Simulation summary

NbPtAl [Pnma] by DFT-r2SCAN => density 10.97 g/cm³, cohesive energy 5.99 eV/atom, states at Fermi level 0.28 per eV per atom
CsBrF [I4/mmm] by r2SCAN+rVV10 => density 4.31 g/cm³, cohesive energy 3.05 eV/atom
Bi2MgO6 [P42/mnm] by DFT-r2SCAN => density 7.81 g/cm³, energy above competing phases 14 meV/atom, cohesive energy 3.98 eV/atom
ordered Ge0.75Si0.25O2 [C2/m] by DFT-r2SCAN => density 5.81 g/cm³, energy above competing phases 50 meV/atom, cohesive energy 5.32 eV/atom
double perovskite La2NiOsO6 by DFT-PBE => density 8.13 g/cm³, energy above competing phases 121 meV/atom, cohesive energy 6.16 eV/atom
Au5Pd [R32] by DFT-r2SCAN => density 17.67 g/cm³, mean distance to the nearest neighbour 2.855 Å, lattice constant a 4.952 Å, lattice constant c 14.49 Å, mean distance from the Pd site to its 12 nearest neighbours 2.891 Å
AcTh2BiSb2 [P-3m1] by DFT-r2SCAN => density 9.03 g/cm³, energy above competing phases 44 meV/atom, cohesive energy 4.92 eV/atom, states at Fermi level 0.60 per eV per atom
K2TeS2 [Imm2] by r2SCAN+rVV10 => density 3.15 g/cm³, energy above competing phases 30 meV/atom, cohesive energy 3.05 eV/atom
KBiO2 [C2/c] by DFT-r2SCAN => density 6.09 g/cm³, energy above competing phases -51 meV/atom, cohesive energy 3.70 eV/atom
Ta12Ga3Ge [Fm-3] by DFT-PBE => density 14.57 g/cm³, mean distance to the nearest neighbour 2.670 Å, lattice constant a 10.38 Å, mean distance from Ge to its 12 nearest neighbours 2.887 Å, mean distance from Ga to its 12 nearest neighbours 2.906 Å
Li2EuSiSe4 [I-42m] by DFT-r2SCAN => density 4.55 g/cm³, cohesive energy 3.88 eV/atom
TlAg2PS4 [I-42m] by r2SCAN+rVV10 => density 5.43 g/cm³, energy above competing phases -9 meV/atom, cohesive energy 3.42 eV/atom
Li3BN2 [I4/mmm] by r2SCAN+rVV10 => density 1.67 g/cm³, energy above competing phases 173 meV/atom, cohesive energy 4.27 eV/atom; vs measured: Li3BN2 (α, tetragonal, P42212): density = 1.747 g/cm³ (calculated from X-ray cell)
BaTiO3 [P41], no spin by DFT-r2SCAN => density 5.95 g/cm³, cohesive energy 6.46 eV/atom; vs measured: BaTiO3 (tetragonal, P4mm): density = 6000 kg/m³
Ti2GaSb3 [P-4m2] by DFT-r2SCAN => density 7.24 g/cm³, energy above competing phases 40 meV/atom, cohesive energy 3.72 eV/atom, states at Fermi level 0.42 per eV per atom
PtIrSe4 [P2/m] by optB86b-vdW => density 9.62 g/cm³, energy above competing phases 5 meV/atom, states at Fermi level 0.28 per eV per atom
Ba2PtO2 [I4/mmm] by DFT-r2SCAN => density 8.20 g/cm³, energy above competing phases 29 meV/atom, cohesive energy 5.27 eV/atom
CuGa3P2S2 [Pmn21] by DFT-r2SCAN => density 4.24 g/cm³, energy above competing phases 49 meV/atom, cohesive energy 3.71 eV/atom
TcMn6Ir6 [I4/mmm] by DFT-r2SCAN => density 14.62 g/cm³, cohesive energy 5.67 eV/atom, states at Fermi level 0.537 per eV per atom
Li2FeO3 [Cc] by r2SCAN+U => density 3.90 g/cm³, energy above competing phases 5 meV/atom
K3BP2 [C2/c] by r2SCAN+rVV10 => density 1.86 g/cm³, cohesive energy 3.24 eV/atom; vs measured: K3BP2 (monoclinic): density = 1.802 g/cm³ (single crystal, X-ray density)
alpha-OsP4 by DFT-r2SCAN => density 6.72 g/cm³, energy above competing phases 17 meV/atom, cohesive energy 4.78 eV/atom; vs measured: density = 6.78 g/cm³ (r (CdP4 type), 298 K, X-ray density)
YbMgS2 [P3m1] by DFT-r2SCAN => density 4.76 g/cm³, cohesive energy 4.32 eV/atom
KAu(SeH)2 [C2] by r2SCAN+rVV10 => density 4.69 g/cm³, cohesive energy 2.86 eV/atom